DFT-HSE06 run on Zr₂CoSi₂(010) [C2/m, no. 12], 7.7 Å slab (remark: doubtful: it includes the strain energy of another functional's geometry) finished: E_surf = 2.64 J/m²
r2SCAN+rVV10 run on Y₂RhIrTe₂(102) [I4̄2d, no. 122] finished: E_surf = 1.19 J/m²
HISS run on CuBO₂(110) [I4̄2d, no. 122], 6.1 Å slab (remark: doubtful: it includes the strain energy of another functional's geometry) finished: E_surf = 0.48 J/m²
DFT-HSE06 run on Ti4TaN4 [I4/m], (100) surface, 10.0 Å film (remark: doubtful: it includes the strain energy of another functional's geometry) finished: E_surf = 2.43 J/m²
DFT-r2SCAN run on YIrO₅(100) [C2/c, no. 15], top layer O, then O and YIrO finished: E_surf = 0.48 J/m²
r2SCAN+rVV10 run on Ca₉Bi₂Te₆(101̄) [P2₁/c, no. 14] finished: E_surf = 0.52 J/m²
vdW-DF2 run on Hf3Mn2Fe [P4/mmm], (101) surface, 11.8 Å film (remark: doubtful: it includes the strain energy of another functional's geometry) finished: E_surf = 1.90 J/m²
r2SCAN+rVV10 run on LiRhAl2 [Fm-3m], (210) surface finished: E_surf = 1.80 J/m²
DFT-r2SCAN run on FePt₂Zn(102) [P4/mmm, no. 123], top layer FePt₂Zn, then FePt₂Zn finished: E_surf = 1.66 J/m²
DFT-r2SCAN run on BiTa₃O₉(001) [P2₁/m, no. 11], top layer 2 O, then Bi finished: E_surf = 1.01 J/m²
DFT-PBEsol run on Hg2GeSiAs4 [I-4], (116) surface finished: E_surf = 0.53 J/m²
r2SCAN+rVV10 run on Y₂ThN(015) [Immm, no. 71] (remark: perhaps lowered by a distortion) finished: E_surf = 1.13 J/m²
DFT-r2SCAN run on La₃ZnIn₂(101̄0) [P3̄m1, no. 164], 14.1 Å slab finished: E_surf = 0.88 J/m²
DFT-r2SCAN run on Mg₃ZnO₄(313̄) [Cm, no. 8] finished: E_surf = 1.45 J/m²
r2SCAN+rVV10 run on Tl₂CuVSe₄(100) [C2, no. 5] finished: E_surf = 0.30 J/m²
DFT-r2SCAN run on PbLa₃O₆(213̄1) [R3̄, no. 148] (remark: perhaps lowered by a distortion) finished: E_surf = 0.77 J/m²
DFT-r2SCAN run on xenotime-type scandium orthoarsenate(310) finished: E_surf = 0.86 J/m²
r2SCAN+rVV10 run on LiBi4S7 [P1], (110) surface finished: E_surf = 0.41 J/m²
DFT-r2SCAN run on Ta2NbW4Re2 [I4/mmm], (112) surface finished: E_surf = 3.56 J/m²
DFT-r2SCAN run on ScNb₂O₆(111̄) [P2₁/c, no. 14], top layer 3 O, then Sc₂Nb₄O₆ finished: E_surf = 0.73 J/m²
r2SCAN+rVV10 run on CuFe₂GaTe₄(110) [I4̄2m, no. 121] finished: E_surf = 0.50 J/m²
DFT-r2SCAN run on CuAuSn(111) [F4̄3m, no. 216] finished: E_surf = 0.81 J/m²
r2SCAN+rVV10 run on BeGeAs₂(114) [I4̄2d, no. 122] (remark: may be polar) finished: E_surf = 1.18 J/m²
DFT (LDA) run on Ca3SeC3 [P-6m2], (11-20) surface, 8.1 Å film (remark: doubtful: it includes the strain energy of another functional's geometry) finished: E_surf = 0.87 J/m²